Simulation summary

- Al1 Ga1 In1 P3 in Imm2: GGA-PBEsol volume of the unit cell (12 atoms) 262.5 Å³
- Bi2 In2 Ni3 in C2/m: MACE-MPA-0 (machine-learned potential) unit cell volume (Z = 2) 277.7 Å³, volume per atom 19.84 Å³
- SrCaMgAg in F-43m: r²SCAN unit cell volume (16 atoms) 487.5 Å³
- Mn1 Ni1 Se2 in P-3m1: PET-OMat-S (machine-learned potential) unit-cell volume 67.87 Å³, number of atoms in the cell 4
- Th5Be3Si3 in Amm2: r²SCAN cell volume (Z = 2) 481.6 Å³
- Cu1 Mg2 Sr1 in R3m: r2SCAN+SOC cell volume (hexagonal axes, 12 atoms) 326.8 Å³
- herzenbergite (SnS): optB88-vdW volume of the conventional unit cell (8 atoms) 207.1 Å³, volume per atom 25.89 Å³
- Nb12Mn3Fe in Fm-3: GGA-PBEsol volume of the conventional unit cell (64 atoms) 1019 Å³, volume per atom 15.92 Å³
- CuAu-type NbIr: GGA-PBEsol volume of the unit cell 31.02 Å³, number of atoms in the cell 2
- Cl2 Co2 O5 Sr3 in Imm2: r2SCAN+U+rVV10 unit cell volume (Z = 2) 361.0 Å³, volume per atom 15.04 Å³
- MnW5Si2 in P-4m2: GGA-PBEsol cell volume V 112.8 Å³, number of formula units Z 1
- As3 Ga3 N1 Sb1 in Pmm2: r²SCAN volume of the conventional unit cell 171.6 Å³, number of atoms in the cell 8, volume per atom 21.45 Å³
- ordered W0.5Mo0.5Ge0.25Si1.75 in P4mm: GGA-PBE unit cell volume (12 atoms) 166.5 Å³
- As1 Cd1 Ni2 O6 in P1: r2SCAN+U volume of the unit cell (Z = 1) 103.5 Å³, volume per atom 10.35 Å³
- La3CrSe6 in Pnnm: r2SCAN+rVV10 unit cell volume 1012 Å³, number of formula units Z 4
- Pb1 Sc2 in P63/mmc: LDA volume of the unit cell (6 atoms) 131.8 Å³
- ordered Ga1.5Al0.5O3 in R3: r²SCAN unit-cell volume (hexagonal axes, 30 atoms) 280.2 Å³, volume per atom 9.340 Å³
- ordered Hg0.5Cd0.5S0.5Se0.5 in P63mc: PET-OMat-S (machine-learned potential) cell volume V 227.5 Å³, number of atoms in the cell 8
- I1 P1 Ta1 in P-6m2: PBE+D3(BJ) cell volume (Z = 4) 262.7 Å³
- Ce2 O2 Se1 in P-3m1: MACE-MPA-0 (machine-learned potential) unit-cell volume (5 atoms) 96.56 Å³
- Ag1 Mg2 Ti3 in P4/mmm: GGA-PBEsol (remark: doubtful: it relaxed to a cell whose proportions differ from the given one's by over 8%) volume of the conventional unit cell 107.0 Å³, number of atoms in the cell 6, volume per atom 17.83 Å³
- In5As4Sb in I-4m2: PET-MAD-S 1.6 (machine-learned potential) conventional cell volume 592.6 Å³, number of atoms in the cell 20
- Hf2TiC2N in P3m1: r²SCAN unit-cell volume 68.97 Å³, number of formula units Z 1, volume per atom 11.49 Å³
- Ag1 Cu1 Hg1 Sn1 Te4 in I-4: WC volume of the conventional unit cell 497.0 Å³, number of formula units Z 2